First-principles data

r²SCAN+rVV10 shifted to the HSE06 gap run on C18H8F16I2N4 (P-1, No. 2) finished: index of refraction at 45° to the a-axis for a wavelength of 589 nm = 1.54, index of refraction at 589 nm for light polarized 33° from the c-axis = 1.71, index of refraction at 46° to the a-axis for a wavelength of 589 nm = 2.02
r²SCAN run on CaAuSi3 (I4mm) finished: theoretical bandgap = 0.0 eV
r²SCAN+SOC run on Zr3Ni4As4 (I-42m, No. 121) finished: VB split-off energy = 0.084 eV, magnitude of the valence-band spin splitting = 0.00 meV, valence-band spin-splitting constant = 0.07 eV Å, CB spin splitting = 0.00 meV, SOC-induced spin-splitting parameter α (conduction band) = 0.09 eV Å
r²SCAN+rVV10 run on PdV2Te6 (C2/m, No. 12) finished: exfoliation energy = 24.7 meV/Å^2, E_exf = 95 meV per atom, monolayer DOS at E_F = 0.20 per eV per atom, single-layer band overlap = 0.70 eV, work function W of the 2D sheet = 4.81 eV
r²SCAN run on Mn5Co6Si (Immm, No. 71) finished: theoretical bandgap = 0.0 eV
r²SCAN run on CaPdAl9 (P6_3/mmc, No. 194) finished: magnitude of e²qQ/h at the Pd site = 28.6 MHz, highest-frequency Pd NQR line = 8.58 MHz
r²SCAN+rVV10 run on BiAu2SbTe2 (Cc, No. 9) finished: magnetization M = 0.0 μB per atom
r²SCAN run on La2Rh4SnAs3 (P-4m2, No. 115), 119Sn nuclear gamma resonance (NGR) spectrum finished: δ_IS (Sn, rel. to CaSnO3 or SnO2) = 1.84 mm/s, Sn quadrupole splitting = 1.53 mm/s, main component V_zz of the EFG tensor at Sn = -18.4 ×10²¹ V/m², η of the EFG at Sn = 0.00
r²SCAN run on SrLa2Cu2O6 (I4/mmm, No. 139) finished: bulk modulus divided by modulus of rigidity = 1.98, longitudinal acoustic velocity = 5.95 km/s, transverse acoustic velocity = 3.27 km/s, mean sound speed = 3.65 km/s, Debye temperature θ_D = 457 K, minimum lattice thermal conductivity κ_min = 1.2 W/mK
GGA-PBEsol run on Os5Sn2Si (I4/mmm, No. 139) (remark: doubtful: the average over energy may be far from the value at the Fermi level itself, and can even change the other way) finished: average DOS within approximately ±0.4 eV of the Fermi level = 0.709 states/eV per atom
r²SCAN run on PdAl2O4 (palladium aluminate) (P4_2/mcm, No. 132) finished: magnetization M = 0.0 μB per atom
HSE06+D3(BJ) run on NbS2Br2 (P-1, No. 2) finished: theoretical lowest direct band-gap energy E_dir = 2.457 eV
r²SCAN run on GdTa3O9 (P2_1/m, No. 11) finished: percentage change in lattice constant a for a volume change of 1% = 0.33, Δb/b (%) per 1% ΔV/V = 0.30, Δc/c (%) per 1% ΔV/V = 0.37
r²SCAN run on La2MgIr4P3 (P-4m2) finished: reflectance dip wavelength = 700 nm, minimum reflectance of the dip = 43 %
r²SCAN run on LaAgIn3 (C2/m) finished: V/N = 26 A^3/atom
r²SCAN+rVV10 run on C10H12N2NiO6S2 (P-1, No. 2) finished: elastic tensor component C11 = 38.6 GPa, elastic tensor component C12 = 13.8 GPa, elastic tensor component C13 = 25.8 GPa, elastic tensor component C22 = 43.4 GPa, elastic tensor component C23 = 20.5 GPa, elastic tensor component C33 = 121 GPa
LAK run on TaTiIr10 (Pmmm, No. 47), +2% biaxial strain parallel to (001) finished: average DOS within approximately ±0.4 eV of the Fermi level = 0.707 states/eV per atom
r²SCAN run on Na3Np2TaN6 (C2/m) finished: shortest Ta–N bond length = 2.13 Å, shortest Np–N bond length = 2.21 Å, shortest Na–N bond length = 2.56 Å
HSE06 with spin-orbit coupling run on Mg2BiN (R-3m, No. 166) finished: E_g(HSE06) − E_g(HSE06+SOC) = 0.00 eV
HSE run on quartz-type germanium dioxide, H–Al complex (H_i–Al_Ge) finished: pairing energy (positive if bound) for Al_Ge^{0} + H_i^{+1} → (Al_Ge–H_i)^{+1} = 0.44 eV, pairing energy (positive if bound) for Al_Ge^{-1} + H_i^{+1} → (Al_Ge–H_i)^{0} = 1.28 eV
r²SCAN with HSE06 band edges run on y-yttrium disilicate, Si self-interstitial finished: unpaired electron count at charge +4 = 0.00, unpaired electron count at charge +2 = 0.00, unpaired electron count at charge 0 = 0.00, unpaired electron count at charge -1 = 1, unpaired electron count at charge -2 = 0.00, unpaired electron count at charge -3 = 1
HSE12s run on Pd2RhIn3 (P-3m1, No. 164) finished: minimum optical phonon frequency ω_min at the Γ point (imaginary modes negative) = 72.97 cm⁻¹
r²SCAN shifted to the HSE06 gap+SOC run on (NH4)2PaF7 (ammonium heptafluoroprotactinate) (P2_1/c, No. 14) finished: long-wavelength refractive index = 1.55, ε_∞ = 2.41, index of refraction n for 589 nm light = 1.57, Δn (long-wavelength limit) = 0.027, birefringence at 589 nm = 0.030, Abbe value = 58
HSE run on Ba(OH)2·H2O (Pmc2_1, No. 26) finished: ε_∞ = 2.64, refractive index (RI) = 1.62, birefringence Δn = 0.060, electronic zero-frequency reflectivity R(0) = 0.057, electronic part of the polarisability (α_el) = 7.00 Å³ per formula unit